Ba2ZnH6 (P-3m1) | r2SCAN | lowest zone-centre optic mode frequency (negative when imaginary) 97.24 1/cm | orientationally averaged electronic relative permittivity εr,∞ 5.255 | direction-averaged n(0) 2.292 | extraordinary minus ordinary refractive index -0.081
scheelite-type ZrGeO₄, iron incorporated on the germanium sublattice, 1 out of 8 | HSE06 | calculated maximum bandgap in the neighbourhood of the Fermi energy 2.104 eV | calculated HOMO-LUMO energy gap ΔEHL 2.104 eV | net magnetic moment of the simulation cell (spin only) 4 Bohr magnetons | maximum local spin moment 3.299 Bohr magnetons
As2 Ca1 Cu4 (R3̄m), strained +2.4% in shear between [112̄0] and [11̄00] | PET-OMat-S (machine-learned potential) | energy difference ΔE with respect to the unstrained lattice 1.273 meV atom⁻¹ | shear stress component 1.048 GPa
LiScNiSn (F-43m) | rVV10 | lowest zone-centre optic mode frequency (negative when imaginary) 161.4 1/cm